{"compound": "Ibam SiSe2(110) on I-42m Cu2CdSnS4(001)", "method": "r2SCAN+rVV10 with HSE06 band edges", "valence band offset (SiSe2 relative to Cu2CdSnS4) [eV]": -1.38, "conduction band offset (SiSe2 relative to Cu2CdSnS4) [eV]": 0.20}
{"compound": "Magnéli phase Ti6O11", "method": "r2SCAN+U", "remark": "has imaginary modes; without LO-TO splitting", "highest Γ-point phonon frequency [1/cm]": 798}
{"compound": "Ba2SrSc", "space_group": "P4mm", "method": "DFT-LDA", "formation energy from the elements [eV atom⁻¹]": 0.21}
{"compound": "FePt", "space_group": "I41/amd", "method": "DFT (r2SCAN)", "interband part of Im ε(ω) at a photon energy of 0.5 eV": 45, "interband part of Im ε(ω) at a photon energy of 0.75 eV": 47, "interband part of Im ε(ω) at a photon energy of 1 eV": 41, "interband part of Im ε(ω) at a photon energy of 1.25 eV": 27, "interband part of Im ε(ω) at a photon energy of 1.5 eV": 25, "interband part of Im ε(ω) at a photon energy of 2 eV": 23}
{"compound": "Au3TiTe4", "space_group": "P-43m", "method": "r2SCAN+rVV10", "spectral reflectance R(λ) at 450 nm [%]": 27, "spectral reflectance R(λ) at 550 nm [%]": 36, "spectral reflectance R(λ) at 633 nm [%]": 46, "spectral reflectance R(λ) at 650 nm [%]": 46}
{"compound": "K3Pu2HfSe6", "space_group": "C2/m", "method": "r2SCAN+rVV10", "n(K 3p) per atom summed over filled states": 6.0, "potassium 3p band centre (filled states only, Fermi level at zero) [eV]": -15.31, "n(Pu 6d) per atom summed over filled states": 1.9, "n(Pu 5f) per atom summed over filled states": 5.5, "plutonium 5f band centre (filled states only, Fermi level at zero) [eV]": -0.94, "n(Hf 5d) per atom summed over filled states": 2.6}
{"compound": "Cs2YbCl4", "space_group": "I4/mmm", "system": "+0.75% biaxial strain in the (001) plane", "method": "DFT (PBEsol)", "remark": "doubtful", "unit cell dimension a [Å]": 5.307, "minimum distance from Cl to its nearest neighbors [Å]": 2.653, "longest Cl bond length in the first coordination shell [Å]": 2.660}
{"compound": "Fm-3m Al(100) on P6222 CrSi2(10-10)", "method": "r2SCAN+rVV10", "shortest interatomic distance across the interface [Å]": 2.43}
{"compound": "Mg2ZrIr3", "space_group": "Cmmm", "method": "DFT (r2SCAN)", "interband part of Im ε(ω) at a photon energy of 0.5 eV": 37, "interband part of Im ε(ω) at a photon energy of 0.75 eV": 17, "interband part of Im ε(ω) at a photon energy of 1 eV": 17, "interband part of Im ε(ω) at a photon energy of 1.25 eV": 23, "interband part of Im ε(ω) at a photon energy of 1.5 eV": 27, "interband part of Im ε(ω) at a photon energy of 2 eV": 18}
{"compound": "Na3LiBe2F8", "space_group": "C2/c", "method": "DFT (PBEsol)", "volume [Å^3/atom]": 11.0}
{"compound": "C6H8ClNO2", "space_group": "P-1", "method": "r2SCAN+rVV10 shifted to the HSE06 gap", "threshold energy for direct absorption of 1 per micrometer [eV]": 4.14, "computed offset of the absorption onset above the band gap [eV]": 0.18, "threshold energy for direct absorption of 10 per micrometer [eV]": 4.18, "direct contribution to the absorption coefficient at 589 nm [per μm]": 0.00, "ideal solar cell efficiency η (thickness L = 0.5 μm, direct absorption) [%]": 0.0}
{"compound": "magnesia", "space_group": "Fm-3m", "system": "complex formed by a F-for-O substitution and a Ti-for-Mg substitution (FO–TiMg)", "method": "hybrid DFT (HSE06)", "total magnetisation (charge state +3) [μB]": 0, "total magnetisation (charge state +2) [μB]": 1, "total magnetisation (charge state +1) [μB]": 2, "total magnetisation (charge state 0) [μB]": 3}